At the DFT-r2SCAN level, half-Heusler CuMgSb shows a ΔEf of -0.34 eV per atom.
According to DFT-r2SCAN, La4PdC (space group C2/c) has a ΔEf of -0.31 eV per atom.
According to DFT (LDA), Mg2SO4 (space group P2/c, no. 13) (remark: doubtful: it includes the strain energy of another functional's geometry) has a ΔEf of -1.83 eV per atom.
According to vdW-DF2, ilmenite-type TiCoO3 has a ΔEf of -2.43 eV per atom. Measurements on it find a formation enthalpy of -1207.5 kJ/mol (trigonal, 298 K).
According to DFT-r2SCAN, MgCuYSe3 (space group P21/m, no. 11) has a ΔEf of -1.42 eV per atom.
At the r²SCAN+rVV10 level, Sn2Na3ClF6 (space group R-3c, no. 167) shows a ΔEf of -2.61 eV per atom.
According to DFT-r2SCAN, Mo3Al2Si4 (space group C222) has a ΔEf of -0.43 eV per atom.
According to SevenNet-0 (machine-learned potential), CdRhNiPb (space group F-43m) has a ΔEf of 0.00 eV per atom.
According to r²SCAN+U, Li3CrCl6 (space group R-3) has a ΔEf of -1.76 eV per atom.
At the DFT-r2SCAN level, orthorhombic HfCaO3 (space group Pnma, no. 62) shows a ΔEf of -3.65 eV per atom. When it is measured, the formation enthalpy is -433 kcal/mol (298 K).
According to HSEsol, β-PbO2 (space group P42/mnm, no. 136) has a ΔEf of -0.83 eV per atom. Experiment gives PbO2 (P42/mnm) a formation enthalpy of -276.6 kJ/mol (β, tetragonal, 298 K).
According to r²SCAN+rVV10, Y2SSeH2 (space group P-3m1) has a ΔEf of -1.77 eV per atom.
According to optB88-vdW, cotunnite-type BaH2 has a ΔEf of -0.64 eV per atom. Experiment gives it a formation enthalpy of -171.2 kJ/mol (298 K).
At the PET-OMat-S (machine-learned potential) level, GaKTe2 (space group I-42d, no. 122) shows a ΔEf of -0.68 eV per atom.
At the DFT-r2SCAN level, CuAl2-type FeGe2 shows a ΔEf of 0.10 eV per atom.
According to DFT-r2SCAN, BaMg4Ag2 (space group P42/mnm) has a ΔEf of -0.19 eV per atom.
According to PET-OMat-S (machine-learned potential), Ru3CoNi2 (space group Pmmm) has a ΔEf of 0.17 eV per atom.
According to DFT-PBEsol, IrB2 (space group P63/mmc, no. 194) has a ΔEf of -0.08 eV per atom.
According to DFT-r2SCAN, ErPm2Rb3O6 (space group C2/m, no. 12) has a ΔEf of -2.88 eV per atom.
According to DFT-r2SCAN, Ga4In (space group Fmmm, no. 69) has a ΔEf of 0.12 eV per atom.
According to DFT-HSE06, TaSi3CGe3 (space group P3m1, no. 156) (remark: doubtful: it includes the strain energy of another functional's geometry) has a ΔEf of 0.22 eV per atom.
At the DFT-r2SCAN level, Mo14WV (space group Cmmm, no. 65) shows a ΔEf of -0.03 eV per atom.
At the SevenNet-l3i5 (machine-learned potential) level, GaTi4N2 (space group Cmcm, no. 63) shows a ΔEf of -1.25 eV per atom.
At the r²SCAN+rVV10 level, Hf2CsTe3Se (space group R-3m, no. 166) shows a ΔEf of -1.19 eV per atom.